tetragonal AuHfSc₂ (space group P4/mmm, no. 123)
functional: MACE-MPA-0 (machine-learned potential)
lowest optical phonon at the zone centre (negative if imaginary): 69.38 cm⁻¹

tetragonal RbF₂ (space group I4/mmm, no. 139), +1% [100] uniaxial strain
functional: AM05
lowest optical phonon at the zone centre (negative if imaginary): 75.37 cm⁻¹

tetragonal GaHg₂AgS₄ (space group I-42m, no. 121), +2% (001) biaxial strain, out-of-plane dimension fixed
functional: r2SCAN
lowest optical phonon at the zone centre (negative if imaginary): 25.54 cm⁻¹

orthorhombic Bi₂Sr₂O₇ (space group Imma, no. 74)
functional: SevenNet-0 (machine-learned potential)
lowest optical phonon at the zone centre (negative if imaginary): 53.32 cm⁻¹

tetragonal PtMoTiHf (space group P4mm, no. 99)
functional: PBEsol
lowest optical phonon at the zone centre (negative if imaginary): 105.2 cm⁻¹

tetragonal Zn₆CuMn (space group P4/mmm, no. 123)
functional: HSE06
lowest optical phonon at the zone centre (negative if imaginary): 72.46 cm⁻¹

orthorhombic Ga₃AlPBi₃ (space group Pmm2, no. 25), using the Ga₃AlPSb₃ cell parameters
functional: r2SCAN
lowest optical phonon at the zone centre (negative if imaginary): 22.93 cm⁻¹

rhombohedral NaAsTe₂ (space group R3m, no. 160)
functional: PBEsol
lowest optical phonon at the zone centre (negative if imaginary): 99.70 cm⁻¹

monoclinic Pt₃TeS₅ (space group Cm, no. 8), uniaxial [010] strain of +3%, laterally clamped
functional: r²SCAN+D3(BJ)
lowest optical phonon at the zone centre (negative if imaginary): 57.76 cm⁻¹

tetragonal In₂CdGeN₄ (space group I-42m, no. 121)
functional: PET-MAD-S 1.6+D3(BJ) (machine-learned potential)
lowest optical phonon at the zone centre (negative if imaginary): 114.9 cm⁻¹
mean lattice thermal conductivity at 300 K: 33.79 W/(m K)
lattice thermal conductivity across the c axis at 300 K: 35.19 W/(m K)
lattice thermal conductivity along the c axis at 300 K: 30.99 W/(m K)
mean lattice thermal conductivity at 300 K with a single isotope of each element: 35.75 W/(m K)

1T-SnSe₂, under 1 GPa pressure
functional: rVV10
lowest optical phonon at the zone centre (negative if imaginary): 123.9 cm⁻¹

hexagonal VNb₃Ta₂N₆ (space group P-6m2, no. 187)
functional: PBEsol
lowest optical phonon at the zone centre (negative if imaginary): 68.13 cm⁻¹
resistivity from phonons at 300 K (in the basal plane): 24.06 μΩ cm
resistivity from phonons at 300 K (along c): 23.88 μΩ cm
electron-phonon coupling constant λ: 0.227
electrons' mean free path at 300 K: 9.613 nm

triclinic TiHf₂Se₃S₃ (space group P1, no. 1), under 6 GPa pressure
functional: PET-OMAD-S+D3(BJ) (machine-learned potential)
lowest optical phonon at the zone centre (negative if imaginary): 74.06 cm⁻¹

hexagonal AlPd₂Y (space group P6₃/mmc, no. 194), under 6 GPa pressure
functional: PET-OMAD-S (machine-learned potential)
lowest optical phonon at the zone centre (negative if imaginary): 84.90 cm⁻¹

tetragonal Zn₂Hg₂CdSe₅ (space group I-4m2, no. 119), +2% isotropic strain within the (001) plane
functional: PET-OMat-S (machine-learned potential)
lowest optical phonon at the zone centre (negative if imaginary): 24.21 cm⁻¹

tetragonal WNbVC₃ (space group I4mm, no. 107)
functional: PBEsol
lowest optical phonon at the zone centre (negative if imaginary): 135.5 cm⁻¹

InGa3N4 (space group R3m)
functional: PBEsol0
lowest optical phonon at the zone centre (negative if imaginary): 78.85 cm⁻¹

orthorhombic Cu₄CdCaO₆ (space group Pmm2, no. 25)
functional: PET-OMAD-S (machine-learned potential)
lowest optical phonon at the zone centre (negative if imaginary): 70.38 cm⁻¹

tetragonal Sc₂Sr₃O₅S (space group P4/mmm, no. 123), +2.25% (001) biaxial strain, out-of-plane dimension fixed
functional: PBEsol
lowest optical phonon at the zone centre (negative if imaginary): -52.55 cm⁻¹
mean electronic relative permittivity: 4.650
long-wavelength refractive index (mean over directions): 2.156
birefringence (extraordinary less ordinary index): -0.009

orthorhombic RhLiF₄ (space group Cmmm, no. 65), +1.2% [010] uniaxial strain
functional: HSE06
lowest optical phonon at the zone centre (negative if imaginary): 70.00 cm⁻¹

trigonal Mn₂ZrO₆ (space group P-31m, no. 162), under 2.5 GPa pressure
functional: MACE-MPA-0 (machine-learned potential)
remark: not the ground state
lowest optical phonon at the zone centre (negative if imaginary): 152.0 cm⁻¹

trigonal Pt₂CoTi₂Si₄ (space group P-3m1, no. 164)
functional: PBEsol
lowest optical phonon at the zone centre (negative if imaginary): 61.82 cm⁻¹

monoclinic InOF (space group P2₁/c, no. 14)
functional: PBEsol
lowest optical phonon at the zone centre (negative if imaginary): 73.15 cm⁻¹

orthorhombic Li₂Cs₃Br₅ (space group Imm2, no. 44)
functional: r2SCAN
lowest optical phonon at the zone centre (negative if imaginary): 28.91 cm⁻¹
mean electronic relative permittivity: 2.797
long-wavelength refractive index (mean over directions): 1.673